La$_{3}$Ni$_{2}$Zn$_{2}$ (space group C2/m) | DFT (r2SCAN) | shear modulus: 11.2 GPa | Young's modulus E: 31.3 GPa | Poisson's ratio (μ): 0.40 | theoretical density: 6.69 g/cm3 | bulk modulus: 51.6 GPa | universal anisotropy: 2.6
Ca9Y3Co4O24 (space group P1) | r2SCAN+U | elastic constant C$_{11}$: 199 GPa | elastic constant C$_{12}$: 79.2 GPa | elastic constant C$_{13}$: 75.8 GPa | elastic constant C$_{22}$: 195 GPa | elastic constant C$_{23}$: 82.0 GPa | elastic constant C$_{33}$: 183 GPa